Computed values

At the PBEsol level, AuZn₄Ga in P4/mmm shows a volume of the unit cell (Z = 1) of 91.18 Å³.

According to SevenNet-0 (machine-learned potential), WMo₇N₈ in Cm has a volume of the unit cell of 329.2 Å³ and a number of formula units Z of 2.